rhombohedral NbKO3
functional: PET-MAD-S 1.6 (machine-learned potential)
volume of the unit cell (hexagonal axes): 196.4 Å³
number of formula units Z: 3

monoclinic Be2CdF6 (C2/c)
functional: r2SCAN meta-GGA
unit cell volume: 452.5 Å³
number of formula units Z: 4

tetragonal MnMoV4 (P4/mmm)
functional: r2SCAN meta-GGA
cell volume: 80.46 Å³
number of atoms in the cell: 6
volume per atom: 13.41 Å³

orthorhombic ZrAu2K2Te4 (C222)
functional: PET-MAD-S 1.6 (machine-learned potential)
unit cell volume: 586.6 Å³
number of atoms in the cell: 18
volume per atom: 32.59 Å³

AuNiCd2Pb2 (F222)
functional: DFT (PBE)
unit cell volume: 537.5 Å³
number of atoms in the cell: 24

tetragonal SrBa2SiO5 (I4/mcm)
functional: DFT (PBEsol)
conventional cell volume (Z = 4): 565.0 Å³
volume per atom: 15.69 Å³

In3AuAl3Ge2 (P-62m)
functional: DFT (PBEsol)
unit cell volume (Z = 1): 177.7 Å³

PtCu (Pm-3m)
functional: DFT-LDA
cell volume: 25.67 Å³
number of atoms in the cell: 2